First-principles data

compound	symmetry	method	volume of the unit cell (12 atoms) [Å³]
Ag₃In₂La	#65	PBEsol	263.1